Computed values

Co3Ag (Pm-3m) by RPBE (remark: another spin order may be lower) -> net magnetic moment 5.29 μB per formula unit
ZrTi₂ (Cmcm) by DFT-r2SCAN (remark: the magnetic order is undecided) -> net magnetic moment 0.00 μB per formula unit
Ca2VPtO6 (C2/m) by DFT-PBE (remark: another spin order may be lower) -> net magnetic moment 0.98 μB per formula unit
TiCoCuZn (F4̄3m) by DFT-PBEsol -> net magnetic moment 0.21 μB per formula unit
CdI2-type iron diiodide by r²SCAN0 -> net magnetic moment 0.00 μB per formula unit
KCoO₂ (P4/nmm) by DFT (LDA) (remark: not the ground state) -> net magnetic moment 4.0 μB per formula unit
LaMn2Al2C (P4/mmm) by DFT (LDA) (remark: doubtful: the result may owe much to the strain of another method's geometry; other calculations of this phase find no net moment) -> net magnetic moment 1.70 μB per formula unit
Cu2HfZrSe4 (Fmm2) by DFT-r2SCAN -> net magnetic moment 1.98 μB per formula unit